Calculated properties

compound; space group; theory; cell volume V (10 atoms) [Å³]; volume per atom [Å³]
TaW2Mo2; Cm, #8; DFT (PBE); 163.2; 16.32